{"compound": "hexagonal NaLa₃I₄", "space_group": "P6₃mc", "method": "r2SCAN+rVV10", "net magnetization [μB/atom]": 0.19}
{"compound": "NbWCo6", "space_group": "P-6m2", "method": "r²SCAN", "remark": "without LO-TO splitting", "ω_max(Γ) [1/cm]": 312}
{"compound": "rhombohedral TiHCl", "space_group": "R3̄m", "method": "PBEsol+DMFT at 600 K, paramagnetic", "m*/m_band (DMFT)": 1.4, "Sommerfeld coefficient γ per formula unit from DMFT [mJ/(mol K²)]": 4.6, "maximum instantaneous local moment along a single axis (DMFT) [Bohr magnetons]": 1.63, "max. long-lived local moment m_z (DMFT, PM phase) [Bohr magnetons]": 0.3, "energy gap from paramagnetic DMFT [eV]": 0.0}
{"compound": "orthorhombic Pb₂Te₂O₇", "space_group": "Ima2", "method": "r2SCANh", "calculated bandgap energy [eV]": 2.43}
{"compound": "delafossite AuAlO₂", "space_group": "R3̄m", "method": "r²SCAN", "electron effective mass m* [m_0]": 0.59}
{"compound": "hexagonal Li₃OI", "space_group": "P6₃/mmc", "method": "GGA-PBE", "net magnetization [μB/atom]": 0.00}
{"compound": "trigonal Na₂TiBr₆", "space_group": "P3̄1m", "method": "r2SCAN+rVV10", "volume per atom [Å³ per atom]": 27.8}
{"compound": "cubic Tl₄VCl₆", "space_group": "Im3̄m", "method": "r2SCAN+U+rVV10", "remark": "the magnetic order is undecided", "maximum local magnetic moment [Bohr magnetons]": 2.50, "saturation magnetisation μ_0M_s [T]": 0.00, "energy gain of the FM state over the most stable alternative spin configuration [meV per magnetic atom]": 0.0}
{"compound": "CrF2", "space_group": "P21/c", "system": "double counting: following, kelvin: 600", "method": "PBEsol+DMFT at 600 K, paramagnetic", "energy gap from paramagnetic DMFT [eV]": 3.5, "max. long-lived local moment m_z (DMFT, PM phase) [Bohr magnetons]": 3.9, "maximum instantaneous local moment along a single axis (DMFT) [Bohr magnetons]": 3.96}
{"compound": "orthorhombic KY₂CuSe₄", "space_group": "Cmcm", "method": "HSE", "calculated lowest direct bandgap [eV]": 1.98, "ρ_calc [g/cc]": 4.80, "energy relative to competing phases [meV/atom]": -8}
{"compound": "WV2Ru", "space_group": "Fm-3m", "method": "GGA-PBE", "remark": "without LO-TO splitting", "ω_max(Γ) [1/cm]": 260}
{"compound": "SrMg2Sb2", "space_group": "P-3m1", "method": "GW (G0W0@LDA)", "calculated E_g (direct) [eV]": 2.121}
{"compound": "rhombohedral In₂Bi", "space_group": "R3̄m", "method": "r²SCAN", "ρ_calc [g/cc]": 8.38, "energy of cohesion [eV per atom]": 2.37, "density of states at the Fermi energy [per eV per atom]": 0.43}
{"compound": "triclinic As₂S₃", "space_group": "P1̄", "system": "two-dimensional crystal, 2-layer stack", "method": "PBEsol+D3(BJ)", "remark": "doubtful: it includes the strain energy of another functional's geometry", "cleavage energy E_cl [J/m²]": 0.65}
{"compound": "cubic GaSb", "system": "-2% (001) biaxial strain", "method": "GGA-PBE", "lowest zone-center optical phonon frequency (negative if imaginary) [1/cm]": 217.9}
{"compound": "rhombohedral RbSiF₅", "space_group": "R32", "method": "r²SCAN", "remark": "without LO-TO splitting", "ω_max(Γ) [1/cm]": 877}
{"compound": "rhombohedral In₂ScGaO₆", "space_group": "R3", "method": "revPBE", "remark": "doubtful: it includes the strain energy of another functional's geometry", "formation energy from the elements [eV per atom]": -1.92}
{"compound": "monoclinic NbBr₄", "space_group": "Cc", "system": "non-spin-polarized", "method": "r2SCAN+rVV10", "ρ_calc [g/cc]": 4.83, "energy of cohesion [eV per atom]": 3.55, "experiment": "NbBr4 (orthorhombic): density = 4.77 g/cm³ (X-ray density)"}
{"compound": "CrCoPt2", "space_group": "P4/mmm", "method": "GGA-PBE", "formation energy from the elements [eV per atom]": -0.19}
{"compound": "Hg4SiS6", "space_group": "Cc", "method": "r2SCAN+rVV10", "calculated Kane energy at the minimum direct band gap [eV]": 2.41}
{"compound": "tetragonal Ti₂CoNi", "space_group": "P4/mmm", "method": "r²SCAN", "ρ_calc [g/cc]": 6.63, "energy relative to competing phases [meV/atom]": 39, "energy of cohesion [eV per atom]": 5.05, "density of states at the Fermi energy [per eV per atom]": 0.87}
{"compound": "tetragonal ReF₄", "space_group": "I4/mmm", "method": "r²SCAN", "volume per atom [Å³ per atom]": 12.3}
{"compound": "monoclinic K₃PdO₂", "space_group": "C2/m", "method": "r²SCAN", "ρ_calc [g/cc]": 3.24, "energy of cohesion [eV per atom]": 3.08}
{"compound": "orthorhombic CaGeO₃ perovskite", "method": "r²SCAN", "net magnetization [μB/atom]": 0.00}